Calculated properties

Task: estimate the r2SCAN meta-GGA result for BaCdZnO3 (C2/m).
Answer: total magnetic moment per formula unit 0.00 μB

Q: What does DFT (PBEsol) give for Sn2HfRuO6 (Fm-3m) (remark: doubtful; another spin order may be lower)?
A: The magnetic moment is 2.00 μB per formula unit.

Q: What does r2SCAN meta-GGA give for Ta$_6$Os (I4/mmm, #139)?
A: The net magnetisation is 0.00 μB per formula unit.

Q: What does optB86b-vdW give for IrWO$_4$ (I4$_1$md, #109) (remark: doubtful: a missing or small moment may come from starting with too little spin, or none)?
A: The net magnetic moment is 0.00 μB/formula unit.

Task: estimate the r2SCAN meta-GGA result for Co$_7$Ni (Fm$\bar{3}$m, #225).
Answer: total magnetic moment 13.73 μB per formula unit

Task: estimate the r2SCAN meta-GGA result for MgHf$_2$N$_3$ (C2/m, #12).
Answer: total spin moment 0.00 μB/formula unit

Task: estimate the r2SCAN meta-GGA result for YGaAs$_2$ (Pmc2$_1$, #26).
Answer: M$_{tot}$ per f.u. 0.00 Bohr magnetons

Task: estimate the r2SCAN+U result for K$_2$Ti$_8$O$_{17}$ (C2/m, #12).
Answer: net magnetic moment 0.00 μB/formula unit

Task: estimate the HSEsol result for TeSeO$_4$ (Ima2, #46).
Answer: magnetic moment 0.00 μB per formula unit

Task: estimate the DFT-LDA result for CaCu5-type LaCo$_5$.
Answer: net magnetic moment 7.12 μB/formula unit

Q: What does r2SCAN meta-GGA give for LiCu$_2$NiF$_7$ (C2/c, #15)?
A: The net moment per formula unit is 0.01 μB.

Task: estimate the DFT (PBE) result for Rb$_2$AgTaSe$_4$ (Fddd, #70).
Answer: magnetic moment 0.00 μB/formula unit

Q: What does r2SCAN+U give for Rb$_2$CrI$_4$Br (I4mm, #107) (remark: the magnetic order is undecided)?
A: The total magnetic moment per formula unit is 3.00 μB.

Task: estimate the HSE06 hybrid DFT result for LaMoO$_4$ (C2/c, #15).
Answer: net moment 0.00 μB/formula unit

Q: What does DFT (PBEsol) give for LaCuSb$_2$ (P4/nmm, #129)?
A: The net moment is 0.00 μB/formula unit.

Q: What does r2SCAN meta-GGA give for UTi$_4$N$_5$ (R$\bar{3}$m, #166) (remark: the magnetic order is undecided)?
A: The magnetic moment per formula unit is 0.00 μB.

Q: What does r2SCAN meta-GGA give for Ca$_6$Y$_2$Cr$_4$O$_{15}$ (C2, #5)?
A: The total spin moment is 0.00 μB per formula unit.

Q: What does r2SCAN+U+rVV10 give for MnB$_2$O$_4$ (I4$_1$22, #98)?
A: The net magnetic moment is 0.00 μB per formula unit.

Q: What does OFR2 give for triiron aluminide (I4/mmm, #139)?
A: The magnetic moment is 5.98 μB/formula unit.

Task: estimate the HSEsol result for sodium chromite (C2/m, #12).
Answer: net moment 0.00 μB/formula unit

Q: What does r2SCAN meta-GGA give for In$_4$SnO$_7$ (Pmn2$_1$, #31)?
A: The net magnetic moment is 0.00 μB/formula unit.

Task: estimate the r2SCAN meta-GGA result for CaCuO$_2$ (Cmmm, #65).
Answer: total spin moment 0.00 μB/formula unit

Q: What does DFT (PBEsol) give for SrPbRu2O6 (I-42m) (remark: another spin order may be lower)?
A: The magnetic moment is 3.03 μB per formula unit.

Task: estimate the r2SCAN+U+rVV10 result for NbNCl2 (Cmcm).
Answer: net moment 0.00 μB/formula unit

Q: What does r2SCAN+D4 give for HfSe5 (Cmcm)?
A: The net magnetic moment is 0.00 μB per formula unit.

Q: What does r2SCAN meta-GGA give for HfMoTc$_2$ (Fm$\bar{3}$m, #225)?
A: The magnetic moment is 0.00 μB/formula unit.

Q: What does DFT (PBEsol) give for AlTiCS$_2$ (Cmcm, #63)?
A: The magnetic moment per formula unit is 0.00 μB.

Task: estimate the r2SCAN meta-GGA result for Ca$_2$YCuS$_4$ (Amm2, #38).
Answer: total spin moment 0.00 μB per formula unit

Q: What does r2SCAN meta-GGA give for Sr$_2$NiI$_6$ (C2/m, #12) (remark: another spin order may be lower)?
A: The M$_{tot}$ per f.u. is 2.00 Bohr magnetons.

Q: What does r2SCAN+D4 give for PtAuTiTe$_6$ (P312, #149)?
A: The total magnetic moment per formula unit is 0.00 μB.

Task: estimate the PBE0 result for Tl$_{11}$CuPa$_4$F$_{32}$ (Cm, #8).
Answer: magnetic moment 0.00 μB/formula unit

Task: estimate the r2SCAN meta-GGA result for Li$_3$Pd$_2$Ag (P$\bar{3}$m1, #164).
Answer: M$_{tot}$ per f.u. 0.00 Bohr magnetons